* NaB2AsO6 (space group Fdd2): r²SCAN unit-cell volume 856.0 Å³, number of formula units Z 8
* MgZn2O3 (space group P3m1): rigid-ion Morse (force field) unit-cell volume 70.82 Å³, number of atoms in the cell 6, volume per atom 11.80 Å³
* CrTaC2 (space group P4/mmm): MACE-MPA-0 (machine-learned potential) unit-cell volume (Z = 1) 40.04 Å³, volume per atom 10.01 Å³
* ZrPt2Cu (space group I4/mmm): HISS unit-cell volume (Z = 2) 124.2 Å³, volume per atom 15.53 Å³
* Mg3LuAl2N3O3 (space group C2/m): HISS unit-cell volume (Z = 2) 232.8 Å³
* Ca2BiAt (space group P63/mmc): r²SCAN+rVV10 unit-cell volume 291.4 Å³, number of formula units Z 2
* CsLiCl2 (space group P4/nmm): r²SCAN unit-cell volume (8 atoms) 228.2 Å³
* SnSi5C4Ge2 (space group R3): LDA unit-cell volume (hexagonal axes) 508.6 Å³, number of formula units Z 3